Task: estimate the HSE06 result for Ba4Zr3O10 (I4/mmm).
Answer: net magnetic moment 0.00 μB per formula unit

Q: What does r2SCAN give for BaCuTeF (P4/nmm)?
A: The net magnetic moment is 0.00 μB per formula unit.

Q: What does WC give for TaMnRuAl (F-43m) (remark: other calculations of this phase find no net moment)?
A: The net magnetic moment is 0.84 μB per formula unit.

Task: estimate the PBEsol result for La5Se5S2 (C2/m).
Answer: net magnetic moment 0.00 μB per formula unit

Task: estimate the r2SCANh result for Sr3Ta2O8 (R-3m).
Answer: net magnetic moment 0.00 μB per formula unit

Task: estimate the AM05 result for Nb3Co8Zn (P3m1) (remark: another spin order may be lower).
Answer: net magnetic moment 3.31 μB per formula unit

Task: estimate the r2SCAN result for FePd5Ag2 (I4/mmm).
Answer: net magnetic moment 0.00 μB per formula unit

Q: What does r2SCAN give for Sr10Ca (C2/m)?
A: The net magnetic moment is 2.16 μB per formula unit.

Task: estimate the r2SCAN result for Mn3CoB4 (Cmc21).
Answer: net magnetic moment 7.26 μB per formula unit

Q: What does r2SCAN+rVV10 give for CsPbCl3 (Imma)?
A: The net magnetic moment is 0.00 μB per formula unit.

Q: What does r2SCANh give for Fe2Ge3 (P-4c2)?
A: The net magnetic moment is 0.00 μB per formula unit.

Q: What does r2SCAN give for W2MnB2 (Cmmm)?
A: The net magnetic moment is 0.00 μB per formula unit.

Q: What does r2SCAN give for ScRhSi (Pnma)?
A: The net magnetic moment is 0.00 μB per formula unit.

Task: estimate the r2SCAN result for Cs4AgH3 (Pm-3m).
Answer: net magnetic moment 0.00 μB per formula unit

Task: estimate the r2SCAN result for LaY2ScO (P4/mmm).
Answer: net magnetic moment 0.00 μB per formula unit

Q: What does HSE06 give for CrGa (Pm-3m)?
A: The net magnetic moment is 0.00 μB per formula unit.